Simulation summary

Within r2SCAN+rVV10, fcc silver(110)/perovskite gadolinium scandate (001) (remark: this method failed a lab check: work of separation) is found to have a work of separation (WoS) of 1.05 J m-2.
Within r2SCAN+rVV10, orthorhombic platinum digermanide (110)/cubic Cu3VS4(110) (remark: this method failed a lab check: work of separation) is found to have a work of separation (WoS) of 0.94 J m-2.
Within r2SCAN+rVV10, rhombohedral gallium oxide (10-11)/tetragonal tin dioxide (100) is found to have a work of separation (WoS) of 1.39 J m-2, a shortest interatomic distance across the interface of 1.92 Å and a dipole-induced potential shift at the interface of 0.463 eV.
P63/mmc Co(0001) on Pm-3m SrZrO3(100) was studied in r2SCAN+rVV10 (remark: this method failed a lab check: work of separation), where its work of separation (WoS) equals 1.37 J m-2.
Within r2SCAN+rVV10, tetragonal zinc germanium arsenide (110)/tetragonal AlInP2(100) [zincblende (110)] is found to have an interfacial separation energy per unit area of 1.89 J m-2, a shortest interatomic distance across the interface of 2.33 Å and a dipole-induced energy shift at the interface of 0.02 eV.
Within r2SCAN+rVV10, hexagonal Ta2AlC(0001)/β-In2S3(001) (remark: this method failed a lab check: work of separation) is found to have a work of separation (WoS) of 3.03 J m-2.
tetragonal strontium disulfide (112)/hexagonal SrCuAs(10-12) was studied in r2SCAN+rVV10, where its work of separation (WoS) equals 1.19 J m-2, its shortest interatomic distance across the interface equals 2.21 Å and its dipole-induced potential shift at the interface equals -0.235 eV.
WC-type zirconium monotelluride (10-11)/tetragonal hafnium oxide (100) was studied in r2SCAN+rVV10 (remark: this method failed a lab check: work of separation), where its work of separation (WoS) equals 1.90 J m-2.